Computed values

- NbAlMo6 in P4/mmm, under biaxial strain of +4.5% in the (001) plane, other dimensions fixed: SCAN density of states within about 0.2 eV of the Fermi level 0.984 states/eV per atom
- Sc2CuSi2 in P4/mbm, in the Sc2AgSi2 lattice: GGA-PBEsol density of states within about 0.2 eV of the Fermi level 0.523 states/eV per atom
- La2Sc2HfZrPt4 in C222, +4.5% shear, axes [100] and [001]: r²SCAN density of states within about 0.2 eV of the Fermi level 0.821 states/eV per atom, energy relative to the unstrained cell 7.338 meV/atom, shear stress 2.227 GPa
- PtCu3Al6 in P3m1, +2.4% biaxial strain in the (0001) plane: AM05 density of states within about 0.2 eV of the Fermi level 0.271 states/eV per atom
- CdSnTe2 in R-3m: r²SCAN density of states within about 0.2 eV of the Fermi level 0.209 states/eV per atom, mean Fermi velocity 5.539 10⁵ m/s, Drude plasma energy (mean over directions) 2.184 eV, Drude plasma energy (in the basal plane) 2.148 eV, Drude plasma energy (along c) 2.253 eV, resistivity times mean free path, ρλ (mean over directions) 59.99 10⁻¹⁶ Ω m²
- Si4CSn3 in R3m: GGA-PBEsol density of states within about 0.2 eV of the Fermi level 0.214 states/eV per atom
- Ag3Co3Al in R3m, spins ferromagnetic: v2-sregTM density of states within about 0.2 eV of the Fermi level 0.560 states/eV per atom, spin polarisation near the Fermi level -30.95 %, largest spin moment on one atom 1.888 μB
- TiIrRhIn in I-4m2, -1% (001) biaxial strain: SCAN+rVV10 density of states within about 0.2 eV of the Fermi level 0.274 states/eV per atom, mean Fermi velocity 7.073 10⁵ m/s, energy relative to the unstrained cell 3.373 meV/atom, mean in-plane stress, positive in tension -3.032 GPa
- Sr2Sc in R-3m: HSE density of states within about 0.2 eV of the Fermi level 1.581 states/eV per atom, mean Fermi velocity 1.873 10⁵ m/s, shear modulus (Hill average) 6.19 GPa, Young's modulus (Hill average) 16.57 GPa, elastic constant C11 24.99 GPa, elastic constant C12 14.39 GPa
- TiNb2Sb in P42/mmc: r2SCAN+D3(BJ)-ATM+SOC density of states within about 0.2 eV of the Fermi level 1.178 states/eV per atom
- Ta3Nb4 in I4/mmm: GGA-PBEsol density of states within about 0.2 eV of the Fermi level 1.472 states/eV per atom, shear modulus (Hill average) 51.43 GPa, Young's modulus (Hill average) 141.7 GPa, elastic constant C11 278.6 GPa, elastic constant C12 150.3 GPa, elastic constant C13 150.5 GPa
- Mg2Rh2Zn in P4/mbm: GGA-PBEsol (remark: doubtful) density of states within about 0.2 eV of the Fermi level 0.644 states/eV per atom